Computed values

compound & space group & functional & result \\
\hline
barium stannate (BaSnO$_3$) & C2/c, no. 15 & r2SCAN with spin–orbit coupling & spin splitting of the valence band 0.00 meV; valence-band spin-splitting coefficient α 0.00 eV Å; magnitude of the conduction-band spin splitting 0.00 meV; CB spin-splitting coefficient α 0.00 eV Å \\
S12A7 (Sr$_{12}$Al$_{14}$O$_{33}$) & I-4, no. 82 & r2SCAN with spin–orbit coupling & spin splitting of the valence band 0.00 meV; magnitude of the conduction-band spin splitting 0.00 meV \\
tellurium (Te) & P6$_3$mc, no. 186 & r2SCAN with spin–orbit coupling & spin splitting of the valence band 50 meV; valence-band spin-splitting coefficient α 0.91 eV Å; magnitude of the conduction-band spin splitting 17 meV \\
stannite copper zinc silicon sulfide & - & r2SCAN with spin–orbit coupling & spin splitting of the valence band 0.00 meV; valence-band spin-splitting coefficient α 0.06 eV Å; magnitude of the conduction-band spin splitting 0.00 meV \\
C$_{14}$H$_{21}$NO$_3$ & P2$_1$, no. 4 & r2SCAN with spin–orbit coupling & spin splitting of the valence band 0.00 meV; magnitude of the conduction-band spin splitting 0.00 meV \\
BaHgZnF$_6$ & P312, no. 149 & r2SCAN with spin–orbit coupling & spin splitting of the valence band 14 meV; magnitude of the conduction-band spin splitting 0.00 meV \\
K2LiCaBr5 & Cmc21 & r2SCAN with spin–orbit coupling & spin splitting of the valence band 0.00 meV; magnitude of the conduction-band spin splitting 0.00 meV \\
Sr$_2$LaBiO$_6$ & P2$_1$/c, no. 14 & r2SCAN with spin–orbit coupling & spin splitting of the valence band 0.00 meV; valence-band spin-splitting coefficient α 0.00 eV Å; magnitude of the conduction-band spin splitting 0.00 meV; CB spin-splitting coefficient α 0.00 eV Å \\
BaCuSiTe$_3$ & Pc, no. 7 & r2SCAN with spin–orbit coupling & spin splitting of the valence band 9 meV; valence-band spin-splitting coefficient α 0.26 eV Å; magnitude of the conduction-band spin splitting 25 meV; CB spin-splitting coefficient α 0.17 eV Å \\
KLi2AgBr4 & I-42m & r2SCAN with spin–orbit coupling & spin splitting of the valence band 0.00 meV; magnitude of the conduction-band spin splitting 0.00 meV \\
Bi$_3$NbO$_7$ & P-1, no. 2 & r2SCAN with spin–orbit coupling & spin splitting of the valence band 0.00 meV; valence-band spin-splitting coefficient α 0.00 eV Å; magnitude of the conduction-band spin splitting 0.00 meV; CB spin-splitting coefficient α 0.00 eV Å \\
ditellurium pentoxide (Te$_2$O$_5$) & P2$_1$, no. 4 & r2SCAN with spin–orbit coupling & spin splitting of the valence band 5 meV; magnitude of the conduction-band spin splitting 9 meV; CB spin-splitting coefficient α 0.11 eV Å \\
C$_6$H$_9$N$_{15}$O$_4$ & P-1, no. 2 & r2SCAN with spin–orbit coupling & spin splitting of the valence band 0.00 meV; valence-band spin-splitting coefficient α 0.00 eV Å; magnitude of the conduction-band spin splitting 0.00 meV; CB spin-splitting coefficient α 0.00 eV Å \\
HgTeI & C2/m, no. 12 & r2SCAN with spin–orbit coupling & spin splitting of the valence band 0.00 meV; valence-band spin-splitting coefficient α 0.00 eV Å; magnitude of the conduction-band spin splitting 0.00 meV; CB spin-splitting coefficient α 0.00 eV Å \\
IrSe$_2$F & R3m, no. 160 & r2SCAN with spin–orbit coupling & spin splitting of the valence band 110 meV; magnitude of the conduction-band spin splitting 290 meV \\
RaBAsO5 & P3121 & r2SCAN with spin–orbit coupling & spin splitting of the valence band 0.00 meV; magnitude of the conduction-band spin splitting 0.00 meV \\